DFT results

Si(110)/NiSi2(110) heterointerface with As atoms occupying Si sites, 2D concentration of 1.59×10¹⁴ atoms per cm² by hybrid DFT (HSE06) (remark: a nearly equal site gives another shift; an idealized interface; the same calculation in r2SCAN failed its lab check) => electron Schottky barrier height 0.14 eV, Schottky barrier height for holes 1.01 eV
barium magnesium germanide (BaMg2Ge2), (100) film, thickness ≈ 9 Å, Al substituted for the outermost Mg by DFT (r2SCAN) => work function φ 3.29 eV
tetragonal barium copper selenide (BaCu2Se2) in I4/mmm, electrons by r²SCAN+SOC (remark: The undoped crystal's own electrons and holes change the coefficient by 10 μV/K or more up to 10¹⁸ per cm³ at 600 K and up to 10¹⁹ at 900 K, and the second set's often at heavier doping and lower temperature too. Those values hang on the gap, and on giving electrons and holes the same relaxation time. r2SCAN usually makes a gap too narrow. HSE06 gives these bands a gap of 1.16 eV) => largest ratio of power factor to scattering time at room temperature 6.0 ×10¹⁰ W/(m K² s), largest ratio of power factor to scattering time at 600 K 14 ×10¹⁰ W/(m K² s), largest ratio of power factor to scattering time at 900 K 23 ×10¹⁰ W/(m K² s)
zircon (ZrSiO4), N dopant on an O site next to a La dopant on a Zr site by hybrid DFT (HSE06) (remark: La_Zr–N_O(+3) may not be converged; the host may rearrange around La_Zr–N_O(+3)) => E(+1/+3) - E_VBM 1.32 eV, E_CBM - E(+1/+3) 5.13 eV
Pd8CuSi2 in Immm by DFT (r2SCAN) => electric field gradient (EFG) V_zz at copper nuclei 1.14 ×10²¹ V/m², (V_xx − V_yy)/V_zz at the Cu site 0.47, abs(C_Q) for Cu 6.04 MHz, highest NQR transition frequency for Cu 3.13 MHz, electric field gradient (EFG) V_zz at silicon nuclei 1.05 ×10²¹ V/m², (V_xx − V_yy)/V_zz at the Si site 0.30
cubic Ge3Sb4O12 in I-43d, temp. 600 K by DFT (r2SCAN) => lattice thermal conductivity κ_l in the absence of isotopic disorder 1.6 W/m-K, lattice thermal conductivity at a grain size of 100 nm 1.2 W/m-K, lattice contribution to the thermal diffusivity 0.58 mm²/s, isochoric heat capacity per unit volume 2.47 MJ/(m³ K), heat-capacity-weighted mean anharmonic linewidth relative to frequency (%) 5.4
beta-hafnium nitride iodide by DFT (r2SCAN) => cell volume per atom 21.4 Å³ per atom
rhombohedral Li-Sr-Bi compound Li4SrBi2 in R-3m, temp. 300 K by DFT (r2SCAN) => lattice thermal conductivity (κ_l) along [100] 2.7 W/m-K, lattice thermal conductivity along [010] 2.7 W/m-K, κ_ph ∥ c 1.6 W/m-K
monoclinic lithium silver chloride (LiAg5Cl6) in C2/m by DFT (r2SCAN) => NN Li–Cl separation 2.62 Å, NN Ag–Cl separation 2.73 Å
orthorhombic silver tetrafluoroborate (AgBF4) in Pnma, (001) face, terminated by F over F and Ag, from the bulk band edges by DFT (r2SCAN) => surface ionization energy 7.77 eV
monoclinic tantalum vanadium oxide (TaVO4) in P2/c by r²SCAN+U => electric field gradient (EFG) V_zz at tantalum nuclei 16.0 ×10²¹ V/m², (V_xx − V_yy)/V_zz at the Ta site 0.44, abs(C_Q) for Ta 1226 MHz, highest NQR transition frequency for Ta 257 MHz, electric field gradient (EFG) V_zz at vanadium nuclei -8.01 ×10²¹ V/m², (V_xx − V_yy)/V_zz at the V site 0.19
monoclinic Ni2CoP2O8 in P2_1/c by r²SCAN+U => K_0 111 GPa